| Compound | Symmetry | System | Method | Remark | Result | expt. |
|---|---|---|---|---|---|---|
| AuGeSb2 | #122 | - | r2SCAN+rVV10 | - | modulus of the antimony nuclear quadrupole coupling e²Qq/h 177 MHz; Sb NQR frequency ν_NQR (highest line) 47.0 MHz | - |
| Ga2In2As3P | #5 | - | DFT-HSE06 | - | density 5.219 g/cc; mean nearest-neighbour (NN) spacing 2.461 Å; cell length a 12.99 Å; b-axis length 5.851 Å; unit-cell parameter c 5.850 Å; angle β between the conventional lattice vectors a and c 116.6 deg | - |
| Ca4GeN4 | #14 | Al atom occupying a Ge lattice site (Al_Ge), growth conditions most conducive to defect formation | r2SCAN with HSE06 band edges | - | defect formation energy of the +3 charge state for EF at the valence band edge 0.29 eV; defect formation energy of the +2 charge state for EF at the valence band edge 0.19 eV; defect formation energy of the 0 charge state for EF at the valence band edge 1.04 eV; defect formation energy of the -1 charge state for EF at the valence band edge 1.90 eV | - |
| Sb4S5 | #4 | - | r2SCAN+D3(BJ) | - | ΔHf -0.25 eV atom⁻¹ | - |
| Sr3B2Se6 | #15 | - | r2SCAN+rVV10 shifted to the HSE06 gap | - | refractive index at 589 nm for light polarized at 41° to a 2.17; refractive index (589 nm, 28° from c) 2.43; index of refraction for b-polarized light (589 nm) 2.44 | - |
| tritin tetroxide | #135 | missing O atom (v_O), Wyckoff position 8g (0.33, 0.83, 0.25) | r2SCAN with HSE06 band edges | further charges may be stable | double donor level (+2/+1) above Ev 0.54 eV; double donor level (+2/+1) below Ec 1.81 eV; donor level (+1/0) above Ev 0.66 eV; donor ionization energy (+1/0) 1.69 eV; acceptor ionization energy (0/-1) 1.99 eV; acceptor level (0/-1) below Ec 0.36 eV | - |
| MgPb2S2Se | I4/mmm | Sb substituting for Se, 1 in 5 | DFT-r2SCAN | doubtful: the moment doesn't fit the electron count, so bands are partly filled on this k-mesh | calculated maximum bandgap in the neighbourhood of the Fermi energy 0.904 eV; calculated gap between the highest occupied and lowest unoccupied levels 0.000 eV | - |
| LaTixRh1−xO3 (x = 0.75) | #62 | random-alloy phase | r2SCAN+U | - | average magnitude of the local Ti spin moment (atomic spheres) 0.32 Bohr magnetons; average magnitude of the local Rh spin moment (atomic spheres) 1.01 Bohr magnetons | - |
| AlLaCaSi2 | #62 | - | DFT-PBEsol | - | ΔHf -0.57 eV atom⁻¹ | - |
| (001) Pd4CaP2 surface | #136 | slab thickness = 3.7 Å | rev-vdW-DF2 | - | work function Φ 4.16 eV | - |
| AlCo4Nb | #216 | - | DFT-r2SCAN | - | bulk elastic modulus 240 GPa | - |
| Pb2Cd2STe3 | #156 | - | AM05 | doubtful | hole eff. mass (directional harmonic avg.) 0.586 m_0 | - |
| Ca7Mg2Sb2Te6 | P-3m1 | - | DFT-HSE06 | - | calculated Eg 1.87 eV | - |
| Ti3Na2F8 | #12 | - | r2SCAN+U | the magnetic order is undecided | total magnetic moment per atom 0.15 μ_B/atom | - |
| zincblende cadmium telluride | #216 | In-vacancy pair (In_Cd–v_Te) | DFT-r2SCAN | - | transition level (+3/+1) above Ev 0.07 eV; transition level (+1/-1) above Ev 1.11 eV | - |
| scheelite-type strontium molybdate | - | - | DFT-PBEsol | - | εs 10.0 | static permittivity 9.49 (ceramic, microwave frequency) |
| TaZrSi3C5 | #8 | - | DFT-r2SCAN | - | DOS near EF (about ±0.2 eV) 0.183 states/eV per atom | - |
| Rb4Th2(P2Se6)3 | P-1 | Th vacancy, site 2i at 0.19 0.78 0.28 | r2SCAN+rVV10 with HSE06 band edges | further charges may be stable | acceptor ionization energy (0/-1) 1.01 eV; acceptor level (0/-1) below Ec 1.32 eV; double acceptor level (-1/-2) above Ev 1.11 eV; double acceptor level (-1/-2) below Ec 1.22 eV | - |
| CrLa6Ge2S14 | #1 | - | DFT-r2SCAN | without LO-TO splitting | highest-frequency Γ mode without LO–TO splitting 426 cm^-1 | - |
| (101) Ni3Fe2Mn surface | #129 | slab thickness = 9.9 Å | DFT-HSE06 | - | total magnetic moment per atom 2.04 μ_B/atom | - |
| Pd2Pt3 | #164 | keeping the Pt3Au2 lattice | PBEsol+DMFT | - | maximum PM-phase persistent d-shell moment 0.118 Bohr magnetons; largest instantaneous d-shell moment m_inst 0.745 Bohr magnetons; m*/m_band 1.089 | - |
| HfTi2Ni3PdAs4 | Pm | - | DFT-r2SCAN | - | principal EFG component Vzz at the Hf site -7.72 ×10²¹ V/m²; Hf quadrupolar asymmetry parameter ηQ 0.36; modulus of the hafnium nuclear quadrupole coupling e²Qq/h 629 MHz; Hf NQR frequency ν_NQR (highest line) 133 MHz | - |
| CsCmO3 | #221 | - | DFT-r2SCAN | - | nearest-neighbour distance d(Cm–O) 2.19 Å; NN Cs–O separation 3.10 Å | - |
| PdSr2H4 | #139 | - | PET-MAD-S 1.6 (machine-learned potential) | - | second-order elastic constant C44 12.92 GPa; Poisson's ratio (Hill) 0.263; longitudinal sound speed in the polycrystalline material 3.808 km/s; polycrystalline shear wave velocity 2.160 km/s; Debye temperature from elastic constants 291.0 K | - |
| Pd3Ga | P63/mmc | - | MACE-MPA-0 (machine-learned potential) | - | ΔHf -0.47 eV atom⁻¹ | - |
| UInLiSe3 | #11 | - | r2SCAN+rVV10 | - | NN Li–Se separation 2.53 Å; NN U–Se separation 2.74 Å; NN In–Se separation 3.19 Å | - |
| Ga3In3P4As2 | #25 | neutral P on the As site (P_As) (next to 4 In), vs. pure elements, 24 atoms/cell | DFT-PBEsol | - | E_form -0.12 eV | - |
| Fe5Ni | P4/mmm | +3% uniaxial strain along [001] | rev-vdW-DF2 | not the ground state | DOS near EF (about ±0.2 eV) 0.861 states/eV per atom; degree of spin polarisation around EF -24.25 %; largest local magnetic moment (spin contribution) 2.429 Bohr magnetons | - |
| VHf3S8 | #166 | - | r2SCAN+D3(BJ) | doubtful | total magnetic moment per atom 0.08 μ_B/atom | - |
| cubic double perovskite barium magnesium tungstate | - | - | DFT-r2SCAN | - | root-mean-square displacement of Ba along one axis at 0 K 0.035 Å; root-mean-square displacement of Mg along one axis at 0 K 0.050 Å; root-mean-square displacement of W along one axis at 0 K 0.026 Å; root-mean-square displacement of O along one axis at 0 K 0.056 Å | - |
| Sr3LaFe2Mo2O12 | P-4 | - | DFT-r2SCAN | - | maximum local magnetic moment 3.70 Bohr magnetons; magnetization 0.33 T; absolute spin polarisation at the Fermi level 100 %; energy of the lowest non-ferromagnetic order relative to the ferromagnetic state 14 meV per magnetic atom | - |
| PuMn2Ba3O9 | #164 | - | DFT-HSE06 | - | calculated Eg 0.00 eV | - |